First-principles data

* Ag1 Cu1 F5 Na1 [P-1, No. 2]: r2SCAN+U energy above hull 35 meV/atom, density 4.55 g/cm³
* PdZnIn [I4/mmm]: r2SCAN meta-GGA elastic constant (C11) 109 GPa, elastic constant (C12) 79.0 GPa, elastic constant (C13) 94.8 GPa, elastic constant (C33) 161 GPa, elastic constant (C44) 28.8 GPa, elastic constant (C66) 49.7 GPa